Mn2TiO4 in P4322 was studied in Boltzmann equation in r2SCAN+U, where its share of the lattice thermal conductivity that is tunnelling between modes at 300 K by the Boltzmann equation in r2SCAN+U equals 9.69 % and its mean width of the phonons, as a share of their frequency, at 300 K by the Boltzmann equation in r2SCAN+U equals 3.10 %.